[DFT-PBEsol] lithium azide [I4/mcm, #140]: unit-cell volume = 165.2 Å³, number of atoms in the cell = 16
[DFT-HSE06] Ca₃Ga₃Ge₂NbO₁₄ [P321, #150]: unit-cell volume = 292.3 Å³, number of formula units Z = 1
[TM] AlV₂ [Cmcm, #63]: cell volume = 165.5 Å³, number of formula units Z = 4, volume per atom = 13.79 Å³
[DFT-r2SCAN] InPO4 [Pmn21]: unit-cell volume = 138.0 Å³, number of formula units Z = 2, volume per atom = 11.50 Å³
[DFT-r2SCAN] Al₅Cu₃NiCo [Cm, #8]: cell volume (20 atoms) = 262.4 Å³
[r2SCAN+rVV10] WTaZnN₃ [P6₃mc, #186]: unit-cell volume (12 atoms) = 121.8 Å³
[r2SCAN+U+rVV10] V₆RuCu₅CaO₂₃ [P2₁, #4]: unit cell volume = 892.1 Å³, number of formula units Z = 2, volume per atom = 12.39 Å³
[vdW-DF3-opt2] Cr3Si-type V₃Ge: unit cell volume = 105.5 Å³, number of atoms in the cell = 8
[DFT-r2SCAN] Sc2Fe3Si [P63/mmc]: cell volume V = 173.9 Å³, number of formula units Z = 2
[r2SCAN+rVV10] BiCaTlI₆ [P312, #149]: cell volume = 398.7 Å³, number of formula units Z = 1, volume per atom = 44.30 Å³
[r2SCAN+rVV10] SnPtLa [P-62m, #189]: unit-cell volume = 212.2 Å³, number of atoms in the cell = 9
[DFT-HSE06] Li2Ag8Be5Ge4SiS20 [I-4]: cell volume V (Z = 2) = 1554 Å³
[r2SCAN+rVV10] Rb₃GeCl₇ [P4/mbm, #127]: unit-cell volume (22 atoms) = 630.7 Å³
[rev-vdW-DF2] MgPb3O4 [I4mm]: volume of the unit cell = 311.7 Å³, number of formula units Z = 2
[PBE+D3(BJ)] VBiC₂ [P3m1, #156]: volume of the unit cell (8 atoms) = 122.5 Å³
[vdW-DF3-opt2] TaTeSe [C2/m, #12]: unit cell volume (Z = 4) = 286.4 Å³
[DFT-PBEsol] ZnRhMg₅ [P4/mmm, #123]: cell volume V (Z = 1) = 135.8 Å³
[DFT-PBEsol] SnPdMgLi [F-43m, #216]: conventional cell volume = 265.4 Å³, number of atoms in the cell = 16, volume per atom = 16.59 Å³
[PET-MAD-S 1.6 (machine-learned potential)] Hf₄CN₃ [Cmmm, #65]: cell volume V = 189.9 Å³, number of formula units Z = 2
[DFT-r2SCAN] NbTa₅C₄ [P4/m, #83]: unit-cell volume = 120.4 Å³, number of formula units Z = 1
[DFT-r2SCAN] Cr₂MnSbTe₂ [P-3m1, #164]: unit cell volume (6 atoms) = 139.7 Å³
[DFT-r2SCAN] Al₄Ta₂Ti [I4/mmm, #139]: unit cell volume (14 atoms) = 237.6 Å³
[r2SCAN+rVV10] NpTeI [Pmmn, #59]: cell volume (Z = 2) = 244.8 Å³, volume per atom = 40.80 Å³
[DFT-PBEsol] V₈Ge [I4/mmm, #139]: cell volume V (18 atoms) = 235.6 Å³, volume per atom = 13.09 Å³
[DFT-r2SCAN] Ir₃Mn [P6₃/mmc, #194]: unit cell volume (8 atoms) = 111.1 Å³
[DFT-PBE] Al₂CuNi [P4/mmm, #123]: conventional cell volume = 50.90 Å³, number of formula units Z = 1
[DFT-PBEsol] Sc₃Y₄S₈ [I4/mmm, #139]: unit cell volume = 610.2 Å³, number of atoms in the cell = 30
[HSE12s] InKSe [Cmcm, #63]: unit cell volume = 353.4 Å³, number of atoms in the cell = 12, volume per atom = 29.45 Å³
[PET-OMat-S (machine-learned potential)] CrTiP [P-62m, #189]: cell volume V = 114.8 Å³, number of atoms in the cell = 9
[DFT-PBE] NGO [Pm-3m, #221]: conventional cell volume (Z = 1) = 58.33 Å³
[rVV10] MnMoS4Cl [P4/nmm]: volume of the conventional unit cell = 349.5 Å³, number of atoms in the cell = 14
[revTPSS] CoRhMnHf [F-43m, #216]: volume of the conventional unit cell = 230.2 Å³, number of atoms in the cell = 16